A sheet of CdZnCl4 (P2/m) (3 layers) was studied in PET-OMat-S+D3(BJ) (machine-learned potential), where its cleavage energy equals 0.21 J/m2.